Task: estimate the r2SCAN meta-GGA result for orthorhombic AlAu5Cu2 (Pbam).
Answer: conventional cell volume (16 atoms) 250.4 Å³

Q: What does PET-MAD-S 1.6 (machine-learned potential) give for orthorhombic Cd2MgSSe2 (Immm)?
A: The unit cell volume (Z = 2) is 255.6 Å³.

Q: What does GGA-PBEsol give for Nb2CS MAX phase (P63/mmc)?
A: The volume of the unit cell (8 atoms) is 107.0 Å³ and the volume per atom is 13.37 Å³.

Q: What does MACE-MPA-0 (machine-learned potential) give for tetragonal WCs2OCl5 (I4mm)?
A: The unit-cell volume (Z = 2) is 589.7 Å³.

Task: estimate the HSE06+D3 result for Rh2Lu Laves phase.
Answer: unit cell volume 389.8 Å³ and number of atoms in the cell 24

Task: estimate the PET-MAD-S 1.6 (machine-learned potential) result for Ge4Bi3SbTe10 (Pm).
Answer: unit cell volume 595.0 Å³ and number of atoms in the cell 18

Task: estimate the GGA-PBE result for tetragonal TaHfCN (P4/mmm).
Answer: volume of the unit cell (Z = 1) 46.10 Å³

Q: What does r2SCAN meta-GGA give for orthorhombic ZnZr3 (Pmma)?
A: The cell volume V is 166.6 Å³ and the number of formula units Z is 2.

Q: What does DFT-LDA give for tetradymite-type Bi2Te2Se (R-3m)?
A: The cell volume V (hexagonal axes) is 467.8 Å³ and the number of atoms in the cell is 15.

Task: estimate the PBE+U result for orthorhombic FeSmB3O7 (Cmme).
Answer: unit cell volume (Z = 4) 445.4 Å³

Q: What does r2SCAN meta-GGA give for tetragonal NbRuSr2O6 (I4/m)?
A: The cell volume is 251.2 Å³ and the number of formula units Z is 2.

Q: What does rVV10 give for monoclinic C2HgN2S2 (P2_1/c)?
A: The volume of the conventional unit cell is 271.6 Å³ and the number of atoms in the cell is 14.